Calculated properties

formula & symmetry & functional & result \\
\hline
BaPdGa & C2/m, monoclinic & r2SCAN & 4p orbital population per Ga atom (occupied states) 2.5; occupied Ga 4p band center relative to the Fermi level -1.78 eV \\
CaMnTi(PO$_4$)$_3$ & Cc, monoclinic & r2SCAN+U & 2p orbital population per O atom (occupied states) 5.1; occupied O 2p band centre relative to the VBM -3.99 eV \\
LaYS$_3$ (lanthanum yttrium sulfide) & Pnma, orthorhombic & r2SCAN & 5d orbital population per La atom (occupied states) 1.8; 4f orbital population per La atom (occupied states) 0.2; occupied La 4f band centre relative to the VBM -1.72 eV; 4d orbital population per Y atom (occupied states) 1.7; 3p orbital population per S atom (occupied states) 4.7; occupied S 3p band centre relative to the VBM -2.07 eV \\
RbLiZnBr$_4$ & P2$_1$/m, monoclinic & r2SCAN+rVV10 & 4p orbital population per Rb atom (occupied states) 6.0; occupied Rb 4p band centre relative to the VBM -9.63 eV; 3d orbital population per Zn atom (occupied states) 10; occupied Zn 3d band centre relative to the VBM -5.65 eV; 4p orbital population per Br atom (occupied states) 5.7; occupied Br 4p band centre relative to the VBM -1.53 eV \\
WRu3 & I4/mmm & r2SCAN & 5d orbital population per W atom (occupied states) 4.7; occupied W 5d band center relative to the Fermi level -3.21 eV; 4d orbital population per Ru atom (occupied states) 7.2; occupied Ru 4d band center relative to the Fermi level -2.95 eV \\
EuMgGa$_3$ & I$\bar{4}$m2, tetragonal & r2SCAN & 4p orbital population per Ga atom (occupied states) 2.4; occupied Ga 4p band center relative to the Fermi level -2.87 eV \\
Cs$_3$RuOF$_5$ & I4mm, tetragonal & r2SCAN & 2p orbital population per F atom (occupied states) 5.7; occupied F 2p band centre relative to the VBM -4.74 eV \\
MnPdPtGa & I-4m2 & r2SCAN & 3d orbital population per Mn atom (occupied states) 5.5; occupied Mn 3d band center relative to the Fermi level -3.44 eV; 4d orbital population per Pd atom (occupied states) 9.3; occupied Pd 4d band center relative to the Fermi level -3.65 eV; 5d orbital population per Pt atom (occupied states) 9.1; occupied Pt 5d band center relative to the Fermi level -3.92 eV \\
C$_{10}$H$_{12}$N$_2$NiO$_6$S$_2$ & P$\bar{1}$, triclinic & r2SCAN+rVV10 & 2p orbital population per N atom (occupied states) 3.6; occupied N 2p band centre relative to the VBM -5.30 eV; 1s orbital population per H atom (occupied states) 0.6; occupied H 1s band centre relative to the VBM -6.96 eV; 3d orbital population per Ni atom (occupied states) 8.2; occupied Ni 3d band centre relative to the VBM -1.60 eV \\
Cs$_2$Cd$_2$S$_3$ & C2/m, monoclinic & r2SCAN+rVV10 & 5p orbital population per Cs atom (occupied states) 6.0; occupied Cs 5p band centre relative to the VBM -8.14 eV; 4d orbital population per Cd atom (occupied states) 10; occupied Cd 4d band centre relative to the VBM -7.92 eV; 3p orbital population per S atom (occupied states) 5.3; occupied S 3p band centre relative to the VBM -1.66 eV \\
ilmenite-type TlSbO$_3$ & R$\bar{3}$, rhombohedral & r2SCAN+rVV10 & 6s orbital population per Tl atom (occupied states) 1.7; occupied Tl 6s band centre relative to the VBM -3.19 eV; 6p orbital population per Tl atom (occupied states) 0.7; occupied Tl 6p band centre relative to the VBM -3.10 eV; 5s orbital population per Sb atom (occupied states) 0.7; occupied Sb 5s band centre relative to the VBM -8.78 eV \\
Y$_3$InO & C2/c, monoclinic & r2SCAN & 2p orbital population per O atom (occupied states) 4.9; occupied O 2p band center relative to the Fermi level -6.04 eV \\